With r2SCAN with HSE06 band edges, we obtain for an Al_Zr center in orthorhombic calcium zirconate (growth conditions giving the lowest defect formation energy) (remark: further charges may be stable) a ΔHf (EF = E_VBM + Eg/2) of 0.28 eV.
With r2SCAN+rVV10 with HSE06 band edges, we obtain for Sn on As's site in LaAs2 (P21/c) (site 4e at 0.28 0.62 0.45, in the growth that favours it most) a ΔHf (EF = E_VBM + Eg/2) of 1.18 eV.
Calculations on Cu vacancy in Cu2ZnGeTe4 (I-4) (site 2a at 0 0 0, in the growth that favours it most) with r2SCAN+rVV10 with HSE06 band edges yield a ΔHf (EF = E_VBM + Eg/2) of 0.02 eV.
With r2SCAN with HSE06 band edges, we obtain for F on O's site in TiSi2O6 (C2/c) (site 8f at 0.14 0.24 0.22, in the growth that favours it most) (remark: further charges may be stable) a ΔHf (EF = E_VBM + Eg/2) of -0.70 eV.
Calculations on a H_i center in InAl4Sb5 (indium aluminum antimonide) (Imm2, no. 44) (growth conditions giving the lowest defect formation energy) with r2SCAN+rVV10 with HSE06 band edges yield a ΔHf (EF = E_VBM + Eg/2) of 1.54 eV.
With r2SCAN+rVV10 with HSE06 band edges, we obtain for a Fe_Mg center in Ca-Mg-Bi compound CaMg2Bi2 (P-3m1, no. 164) (growth conditions giving the lowest defect formation energy) a ΔHf (EF = E_VBM + Eg/2) of 1.35 eV.
With r2SCAN with HSE06 band edges, we obtain for a F_O center in orthorhombic bismuth vanadate (Wyckoff 8d, x = 0.15, y = 0.31, z = 0.04, optimal growth conditions for forming this defect) a ΔHf (EF = E_VBM + Eg/2) of -0.34 eV.
With r2SCAN with HSE06 band edges, we obtain for As vacancy in AgAl3As2Se2 (P-4m2) (in the growth that favours it most) (remark: further charges may be stable) a ΔHf (EF = E_VBM + Eg/2) of 4.30 eV.
With r2SCAN with HSE06 band edges, we obtain for a Cl_O center in CaH2P2O7 (calcium acid pyrophosphate) (C2/c, no. 15) (8f site at (0.19, 0.17, 0.17), most favorable growth conditions for the defect) a ΔHf (EF = E_VBM + Eg/2) of 2.52 eV.
Calculations on a Zr_Ba center in Ba2ZrTiO6 (barium zirconium titanium oxide) (Fm-3m, no. 225) (growth conditions giving the lowest defect formation energy) with r2SCAN with HSE06 band edges (remark: further charges may be stable) yield a ΔHf (EF = E_VBM + Eg/2) of -0.72 eV.
With r2SCAN with HSE06 band edges, we obtain for Mg on Na's site in Na2PdO2 (Immm) (in the growth that favours it most) (remark: further charges may be stable) a ΔHf (EF = E_VBM + Eg/2) of 1.79 eV.
Calculations on a Pd_i center in PdSe2O5 (C2/c, no. 15) (chemical potential limit: equilibrium with host decomposition phases) with r2SCAN+rVV10 with HSE06 band edges yield a ΔHf (EF = E_VBM + Eg/2) of 2.46 eV.
Calculations on Ho on Ca's site in petedunnite (CaZnSi2O6) (C2/c) (in the growth that favours it most) with r2SCAN with HSE06 band edges (remark: further charges may be stable) yield a ΔHf (EF = E_VBM + Eg/2) of 0.23 eV.
With r2SCAN with HSE06 band edges, we obtain for a F_O center in Zn4O(AsO4)2 (P2_1/c, no. 14) (Wyck. 4e, frac. coords 0.49 0.17 0.01, defect's lowest-energy growth limit) (remark: further charges may be stable) a ΔHf (EF = E_VBM + Eg/2) of -0.24 eV.
With r2SCAN with HSE06 band edges, we obtain for an Al_Sn center in Ag2BeSnS4 (silver beryllium tin sulfide) (I-4, no. 82) (growth conditions giving the lowest defect formation energy) a ΔHf (EF = E_VBM + Eg/2) of 0.31 eV.
Calculations on a P_Sn center in rutile tin dioxide (P4_2/mnm, no. 136) (growth conditions giving the lowest defect formation energy) with r2SCAN with HSE06 band edges (remark: further charges may be stable) yield a ΔHf (EF = E_VBM + Eg/2) of 1.77 eV.
With r2SCAN with HSE06 band edges, we obtain for In on Cd's site in Ag2CdO4 (I41/a) (in equilibrium with the phases into which the crystal would decompose) (remark: further charges may be stable) a ΔHf (EF = E_VBM + Eg/2) of -0.15 eV.
Calculations on a Mg_Sn center in alpha-tin monoxide (P4/nmm, no. 129) (growth conditions giving the lowest defect formation energy) with r2SCAN+rVV10 with HSE06 band edges yield a ΔHf (EF = E_VBM + Eg/2) of 0.94 eV.
Calculations on a Cr_Cu center in chalcopyrite copper aluminum diselenide (I-42d, no. 122) (growth conditions giving the lowest defect formation energy) with r2SCAN with HSE06 band edges yield a ΔHf (EF = E_VBM + Eg/2) of 1.15 eV.
Calculations on a Cl_i center in Ca3AsCl3 (Pm-3m, no. 221) (growth conditions giving the lowest defect formation energy) with r2SCAN+rVV10 with HSE06 band edges (remark: further charges may be stable) yield a ΔHf (EF = E_VBM + Eg/2) of 0.92 eV.
With r2SCAN+rVV10 with HSE06 band edges, we obtain for Li on Hg's site in HgCd2S3 (Cc) (in the growth that favours it most) a ΔHf (EF = E_VBM + Eg/2) of 0.39 eV.
Calculations on a Mg_Al center in In3AlSb4 (indium aluminum antimonide) (I-42m, no. 121) (growth conditions giving the lowest defect formation energy) with r2SCAN+rVV10 with HSE06 band edges yield a ΔHf (EF = E_VBM + Eg/2) of 0.31 eV.
With r2SCAN with HSE06 band edges, we obtain for a V_O center in AlWO4 (aluminum tungsten oxide) (C2/m, no. 12) (8j site at (0.15, 0.25, 0.3), most favorable growth conditions for the defect) (remark: further charges may be stable) a ΔHf (EF = E_VBM + Eg/2) of 1.60 eV.
Calculations on a H_i center in HfS2 (hafnium disulfide) (Fd-3m, no. 227) (growth conditions giving the lowest defect formation energy) with r2SCAN with HSE06 band edges yield a ΔHf (EF = E_VBM + Eg/2) of 0.55 eV.